Compound & Space group & System & Method & Remark & Result \\
\hline
MgZnSn$_{2}$As$_{4}$ & I-4 & point defect Li$_\text{Zn}$ & a hydrogen-like model (on r2SCAN+rVV10's band mass) & a hydrogen-like estimate & acceptor ionization energy ΔE$_{A}$ from the valence band edge 0.02 eV; energy separation between the deepest defect level and the nearest band edge 0.02 eV \\
Rb$_{2}$CaEuBi$_{2}$ & P-4m2 & - & r2SCAN+rVV10 & - & number of electrons in occupied 4p states per Rb atom 6.0; Rb 4p-band center vs. VBM (occupied states) -12.91 eV; number of electrons in occupied 5d states per Eu atom 1.5; number of electrons in occupied 4f states per Eu atom 7.0; Eu 4f-band center vs. VBM (occupied states) -0.02 eV; number of electrons in occupied 6s states per Bi atom 1.7 \\
ordered Rb$_{0.5}$Li$_{0.5}$F(110) & C2/c & Li termination above F, from the bulk band edges & HSE06 & - & surface ionization potential 8.31 eV \\
Li4PbPdO6 & C2 & - & r²SCAN & - & E$_{form}$ -1.52 eV/atom \\
Cd$_{2}$Ge$_{2}$As$_{3}$P & C2 & - & HSE06 with spin–orbit coupling & - & intrinsic electrical conductivity in the most conductive direction divided by the relaxation time at 600 K 0.00077 ×10¹⁸ per Ω m s; intrinsic electrical conductivity in the most conductive direction divided by the relaxation time at 900 K 0.023 ×10¹⁸ per Ω m s; second-highest principal conductivity over scattering time at 600 K without doping 0.00062 ×10¹⁸ per Ω m s; second-highest principal conductivity over scattering time at 900 K without doping 0.019 ×10¹⁸ per Ω m s; lowest principal conductivity over scattering time at 600 K without doping 0.00060 ×10¹⁸ per Ω m s; lowest principal conductivity over scattering time at 900 K without doping 0.019 ×10¹⁸ per Ω m s \\
Ce$_{2}$CoTiS$_{5}$ & Cmc2$_{1}$ & - & HSE06 & - & theoretical lowest direct bandgap 0.82 eV \\
Mg$_{3}$Cu$_{2}$Ga$_{9}$ & Immm & - & r²SCAN & - & volume-normalized absorption cross section of a small nanosphere in water (400–700 nm) 7.2 μm²/μm³; volume-normalized absorption cross section of a small nanosphere in water (700–1350 nm) 3.0 μm²/μm³ \\
Cd$_{2}$SnSiAs$_{4}$ & I-4 & - & r2SCAN+rVV10 & without LO-TO splitting & top zone-centre optical mode 377 1/cm \\
Ti$_{2}$Ta$_{2}$In & I4/mmm & - & GGA-PBEsol & - & shear modulus G 68 GPa; modulus of elasticity 175 GPa \\
Sc$_{4}$IrPd$_{2}$Sn & R-3m & - & r²SCAN & - & volume-normalized absorption cross section of a small nanosphere in water (400–700 nm) 20 μm²/μm³; volume-normalized absorption cross section of a small nanosphere in water (700–1350 nm) 6.6 μm²/μm³ \\
K$_{2}$NaBP$_{2}$ & C2/m & free carriers (electrons) & HSE06 with spin–orbit coupling & - & S at carrier concentration 1e+18 cm⁻³ and T = 600 K -706 uV/K; S at carrier concentration 1e+19 cm⁻³ and T = 600 K -507 uV/K; S at carrier concentration 1e+20 cm⁻³ and T = 600 K -311 uV/K; S at carrier concentration 1e+21 cm⁻³ and T = 600 K -126 uV/K \\
CuFeHf$_{2}$O$_{6}$ & P2$_{1}$/c & - & r2SCAN+U & - & maximum on-site magnetic moment 3.69 μ_B; spontaneous magnetization 0.00 T; energy change from FM to the most stable non-FM ordering -134 meV per magnetic atom \\